Compound	Space group	Functional	Result
WPtTe4	#8	LDA	volume of the conventional unit cell 301.2 Å³; number of atoms in the cell 12
In6AlP2Sb5	R3m	r2SCAN	volume of the conventional unit cell (hexagonal axes, Z = 3) 1324 Å³; volume per atom 31.53 Å³
hcp Au	P63/mmc	r2SCAN	volume of the conventional unit cell 35.19 Å³; number of atoms in the cell 2
EuMg2Bi2	#164	PET-OMat-S (machine-learned potential)	volume of the conventional unit cell (5 atoms) 159.3 Å³
Y4Ni8AlGaGe6	I-42m	r2SCAN+rVV10	volume of the conventional unit cell (40 atoms) 623.9 Å³
Cu7Ga	#225	r2SCAN	volume of the conventional unit cell (Z = 4) 377.6 Å³
Ca3LaMn2Ge2O12	#2	r2SCAN	volume of the conventional unit cell 433.2 Å³; number of atoms in the cell 40; volume per atom 10.83 Å³
BaEuZnS3	#63	r2SCAN+rVV10	volume of the conventional unit cell 605.5 Å³; number of atoms in the cell 24
Li2HgSiSe4	#121	r2SCAN+rVV10	volume of the conventional unit cell (Z = 2) 377.0 Å³
Tl3Bi3Te2Se4	#164	r2SCAN	volume of the conventional unit cell 382.8 Å³; number of formula units Z 1
CoNi	#227	CHGNet 0.3.0 (machine-learned potential)	volume of the conventional unit cell (32 atoms) 346.2 Å³
TlGaTe2	#140	CHGNet 0.3.0 (machine-learned potential)	volume of the conventional unit cell (Z = 4) 524.4 Å³; volume per atom 32.77 Å³
Li2BiVO6	#146	PBEsol	volume of the conventional unit cell (hexagonal axes, Z = 3) 310.8 Å³; volume per atom 10.36 Å³
Ba6Ge25 clathrate	-	r2SCANh	volume of the conventional unit cell (124 atoms) 3126 Å³; volume per atom 25.21 Å³
Ni6Sn2Si	#189	r2SCAN	volume of the conventional unit cell 118.4 Å³; number of atoms in the cell 9
MoZrN2	P-6m2	PET-OMAD-S (machine-learned potential)	volume of the conventional unit cell (4 atoms) 42.70 Å³
PdSeIBr	P-1	r2SCAN+rVV10	volume of the conventional unit cell (Z = 2) 220.6 Å³; volume per atom 27.58 Å³
K6O2Se	#162	PBEsol	volume of the conventional unit cell (Z = 1) 281.9 Å³
SiGe	P3m1	MACE-MPA-0 (machine-learned potential)	volume of the conventional unit cell 174.2 Å³; number of formula units Z 4; volume per atom 21.78 Å³
CsCo3O6	#12	r2SCAN	volume of the conventional unit cell (20 atoms) 286.4 Å³; volume per atom 14.32 Å³
L21 Pd2ZrIn	-	r2SCAN	volume of the conventional unit cell 285.3 Å³; number of atoms in the cell 16; volume per atom 17.83 Å³
Ti3ZrO8	#6	rigid-ion Morse (force field)	volume of the conventional unit cell 214.1 Å³; number of formula units Z 1
Ta2As2P	Cm	r2SCAN	volume of the conventional unit cell (Z = 4) 366.9 Å³
Sn3C2Ge	Imm2	PBEsol	volume of the conventional unit cell 233.0 Å³; number of formula units Z 2